First-principles data

Zn2Pb2SnS5 in R3m by PET-OMat-S+D3(BJ) (machine-learned potential) => lowest zone-centre optic mode frequency (negative when imaginary) -27.98 cm^-1
HfNb2Ir9 in P-3m1 by r2SCAN => formation energy -0.7 eV atom⁻¹
tetragonal cesium superoxide by MS2 => formation energy -0.9 eV atom⁻¹; vs measured: formation enthalpy = -289.5 kJ/mol (single crystal, 298 K)
Co3GeSi2 in P6/mmm by r2SCAN => ε′(633 nm) -2.7, dielectric loss factor ε″ at 633 nm wavelength 20
ordered Al1.5Ga0.5SbBi in Fmm2, under uniaxial strain of -2% in the [010] direction by CAM-B3LYP+SOC => lowest zone-centre optic mode frequency (negative when imaginary) 65.18 cm^-1
BaMgZn2F8 in P-1, conduction electrons by r²SCAN with spin–orbit coupling => S at carrier concentration 1e+18 cm⁻³ and T = 600 K -508 uV/K, S at carrier concentration 1e+19 cm⁻³ and T = 600 K -312 uV/K, S at carrier concentration 1e+20 cm⁻³ and T = 600 K -134 uV/K
ordered Ba0.5Sr0.5CdSi0.75Ge0.25 in I4mm by LDA => volume 25 Å3/atom
Zr3S in Cmcm by r2SCAN => N(E_F) 0.50 per eV per atom
SrCu2SiTe4 in I222 by r2SCAN => volume 30 Å3/atom
Ti3W5 in Cmmm by PET-OMat-S (machine-learned potential) => lowest zone-centre optic mode frequency (negative when imaginary) 102.2 cm^-1
Ti4Co3Cu in Pmmm, +3% shear strain between [100] and [010] by EAM (force field) => E_strained − E_unstrained 3.482 meV atom⁻¹, σ_shear 2.601 GPa
LiEuSb(101) surface in Pnma, Sb termination above 2 Eu by r²SCAN+rVV10 => m_loc of the uppermost Eu sites 6.92 μB
ZnInGaSe2S2 in P1 by r2SCAN => average net Bader charge per Zn atom 0.89 e, average net Bader charge per In atom 1.25 e, average net Bader charge per Ga atom 1.20 e, average net Bader charge per Se atom -0.76 e, average net Bader charge per S atom -0.91 e
Na4MgGe2Se6 in C2 by r2SCAN => electron band mass 0.79 m_0
Cs3Ba4(CO3)3F5 in P63mc by r2SCAN => wavenumber ν̃ of the most intense IR line 1405 cm^-1, band strength A of the most intense IR absorption 3098 km/mol, ΣI_IR 10773 km/mol, highest polar LO phonon frequency 1471 cm^-1
Ti6BAs2 in P-62m by the RPA on formation and cohesion (on r²SCAN's orbitals) (remark: from hcp Ti and grey As) => E_f (RPA) -0.83 eV atom⁻¹
AgMg(110)/aluminium diboride-structured YB2(10−11) stack by r²SCAN+rVV10 => interfacial work of separation 1.81 J m-2, metal–substrate work of adhesion W_a (not exceeding 2σ_metal) 1.81 J m-2, wetting angle θ 49 °, metal–substrate distance 2.26 angstrom
RhIrCu6 in P4/mmm by PET-OMat-S (machine-learned potential) => stiffness matrix element C44 95.50 GPa, Hill-averaged Poisson ratio 0.373, speed of sound (longitudinal, polycrystalline) 4.591 km/s, transverse sound velocity v_t of the polycrystalline aggregate 2.067 km/s, elastic-constant Debye temperature T_D 298.7 K
NiGeTe in P21/c by r2SCAN => electronic density of states N(E_F) with SO coupling 0.23 per eV per atom
ZnSe/GaAs heterostructure, pseudomorphic on ZnSe0.9375Te0.0625(110) by HSE06 with spin–orbit coupling => E_v(ZnSe) - E_v(GaAs) -0.952 eV, computed bandgap of ZnSe 2.275 eV, computed bandgap of GaAs 1.237 eV; vs measured: the interface of GaAs with ZnSe: valence band offset = 0.96 eV (in size, (110) face, ZnSe grown on GaAs at 300 C, XPS)
YGaH6 in R-3m, +2% (0001) biaxial strain, out-of-plane dimension fixed by PET-OMAD-S (machine-learned potential) => E_strained − E_unstrained 3.580 meV atom⁻¹, average in-plane normal stress (+ tensile, − compressive) 3.484 GPa
La2AuIn8 in P4/mmm by HISS => density of states N(E) averaged over approximately E_F ± 0.4 eV 0.338 states/eV per atom
NaFe2I2Br6 in P-1 by r²SCAN+U+rVV10 => electric field gradient V_zz at I 55.1 ×10²¹ V/m², EFG asymmetry parameter η at the I site 0.92, magnitude of the I quadrupole coupling constant 916 MHz, position of the highest-frequency peak in the iodine NQR spectrum 245 MHz
MgZnAsBr in P-3m1 by r2SCAN => volume 23 Å3/atom